DFT results

r2SCAN+rVV10 run on CsBi in P212121, temperature: 300 finished: lattice thermal conductivity along the most conductive direction at room temperature (BTE, r2SCAN) = 0.32 W/mK, average LTC at room temperature excluding isotope scattering, from r2SCAN Boltzmann transport calculations = 0.23 W/mK, four-phonon scattering fraction for heat-carrying modes at room temperature from the Boltzmann transport equation with r2SCAN = 14.2 %, phonon MFP at 50% of cumulative κL at room temperature from the Boltzmann transport equation with r2SCAN = 6.0 nm, aa component of the lattice thermal conductivity tensor at room temperature (BTE with r2SCAN force constants) = 0.17 W/mK, b-axis lattice thermal conductivity at room temperature from the Boltzmann transport equation with r2SCAN = 0.32 W/mK